Calculated properties

Within hybrid DFT (HSE06), VIBr3 [#31] is found to have a calculated E_gap of 1.60 eV.
Zn vacancy in 6H-ZnS [P63mc] (site 2b at 1/3 2/3 0.83) was studied in r2SCAN with HSE06 band edges (remark: further charges may be stable), where its no. of unpaired electrons for defect charge +2 equals 0.00, its no. of unpaired electrons for defect charge -1 equals 1 and its no. of unpaired electrons for defect charge -2 equals 0.00.
Within DFT (r2SCAN), La9Al3O2 [#164] is found to have a σ_abs/V for a small spherical nanoparticle in water at λ = 400–700 nm of 22 μm²/μm³ and a σ_abs/V for a small spherical nanoparticle in water at λ = 700–1350 nm of 5.0 μm²/μm³.
La2MgPdO6 [#148] was studied in DFT (r2SCAN), where its me* equals 1.80 m0.
AgNiPS4 [#62] was studied in r2SCAN+rVV10, where its net magnetization equals 0.00 μB/atom.
Sc (0001)/AlN (11−20) (wurtzite structure) was studied in r2SCAN+rVV10 with HSE06 band edges, where its n-type barrier height equals 2.15 eV.
Within DFT (r2SCAN), FeCo2Pd6 [C2/m] is found to have a magnetization of 0.85 T and a DOS spin polarization at EF of -58 %.
Within r2SCAN+U, SnMoF6 [#12] is found to have an electron density-of-states effective mass of 12 m0, a conduction band effective density of states Nc at 300 K of 1e+21 per cm³, a separation between the lowest conduction band and the next one of the same spin of 2.12 eV, a ΔE from CBM to opposite-spin CBM of 1.05 eV, a hole effective mass mh* of 2.9 m0 and a hole density-of-states effective mass of 2.1 m0.
Within r2SCAN + spin-orbit coupling, p-type transport in Pb3ZrTi2O9 [#8] is found to have a maximum power factor per unit relaxation time (PF/τ) at 300 K of 7.2 ×10¹⁰ W/(m K² s), a maximum power factor per unit relaxation time (PF/τ) at 600 K of 18 ×10¹⁰ W/(m K² s) and a maximum power factor per unit relaxation time (PF/τ) at 900 K of 29 ×10¹⁰ W/(m K² s).
Within DFT (r2SCAN), BaCoAm2S5 [I4/mcm] is found to have a magnetization of 0.52 T and a DOS spin polarization at EF of 100 %.
ScZrSi [#189] was studied in DFT (r2SCAN), where its dNN(Sc–Si) equals 2.69 Å and its dNN(Zr–Si) equals 2.93 Å.
Within DFT (r2SCAN), Ti2NiAl [#139] is found to have a 3d-projected local density of states at the Fermi level per eV per titanium atom of 0.88, a 3d-projected local density of states at the Fermi level per eV per nickel atom of 0.57 and a 3p-projected local density of states at the Fermi level per eV per aluminum atom of 0.34.
Cmcm TiSi2 (021)/Ia-3 Gd2O3 (110) was studied in r2SCAN+rVV10 (remark: this method failed a lab check: work of separation), where its work of separation W_sep equals 1.44 J/m^2.
Within DFT (r2SCAN), Cu6TiMoSe8 [#111] is found to have an ε2 at 3 eV excluding the intraband (Drude) term of 8.2 and an ε2 at 5 eV excluding the intraband (Drude) term of 4.9.
LiGdCr2O8 [I-4m2] was studied in r2SCAN shifted to the HSE06 gap, where its refractive index in the long-wavelength limit equals 2.13, its optical dielectric constant equals 4.55, its 589 nm refractive index equals 2.23, its long-wavelength Δn equals 0.120, its Δn(589 nm) equals 0.130 and its Abbe number Vd equals 16.
Within hybrid DFT (HSE06), a substitutional aluminum impurity at the magnesium site in ordered Mg0.5Zn0.5Se [#26] is found to have a (1+/0) donor level above the valence band of 2.96 eV and a (1+/0) donor level below the conduction band of 0.04 eV.